According to r2SCAN, Al2CTe (Pna21) has an ε_∞ of 8.39, a lowest optical phonon frequency ω_opt(Γ) of 91 cm⁻¹, a highest zone-centre vibrational frequency including the LO shift of 777 cm⁻¹ and a mean polar phonon frequency of 283 cm⁻¹.

Measurements on BFeNi2O5 (Pbam) find a Curie-Weiss temperature of -832 K. According to r²SCAN+U, ludwigite-type BFeNi2O5 has a paramagnetic Curie–Weiss temperature of -152 K.